compound & space group & theory & cohesive-energy deficit in the random-phase approximation (RPA) [eV per atom] \\
\hline
rhombohedral ordered MgTe0.5Se0.5 & R3m, rhombohedral & derived from diffusion Monte Carlo on cohesion (with LDA's fixed nodes) and from the RPA on formation and cohesion (on r²SCAN's orbitals) & 0.20 \\